## MgNi2Ga (Fm-3m)
PET-OMat-S (machine-learned potential) results
volume of the conventional unit cell: 206.5 Å³
number of atoms in the cell: 16
volume per atom: 12.91 Å³

## arsenopyrite-type rhodium diantimonide
r²SCAN results
unit cell volume: 266.4 Å³
number of formula units Z: 4

## AgCuIn4 (I422)
SevenNet-0 (machine-learned potential) results
cell volume (12 atoms): 263.9 Å³
volume per atom: 21.99 Å³

## TiPd2Zn (I4/mmm, #139)
r²SCAN results
volume of the conventional unit cell: 116.2 Å³
number of formula units Z: 2

## Na2PtSe2 (Cmc2_1, #36)
r²SCAN+rVV10 results
volume of the conventional unit cell (20 atoms): 441.0 Å³

## TaAl (I4_1/amd, #141)
GGA-PBEsol results
volume of the unit cell: 131.6 Å³
number of formula units Z: 4
volume per atom: 16.46 Å³

## MgCoO2 (Cm, #8)
rigid-ion Morse (force field) results
unit-cell volume (Z = 2): 96.18 Å³

## BaPtSi3 (I4mm, #107)
r²SCAN results
unit-cell volume: 197.4 Å³
number of formula units Z: 2